{"formula": "Co4Ru", "sg": "I4/m", "xc": "PBEsol+DMFT", "electronic specific heat coefficient [mJ/(mol K²)]": 43.820}
{"formula": "RhPdAs", "sg": "P4/nmm", "xc": "PBEsol+DMFT", "electronic specific heat coefficient [mJ/(mol K²)]": 0.966}